Calculated properties

At the rev-vdW-DF2 level, rhombohedral Sn5C4Ge in R3m shows a unit cell volume (hexagonal axes) of 551.6 Å³ and a number of formula units Z of 3.
According to PBEsol, tetragonal Ti5MoRu4 intermetallic in P4/mmm has a cell volume of 143.7 Å³, a number of formula units Z of 1 and a volume per atom of 14.37 Å³.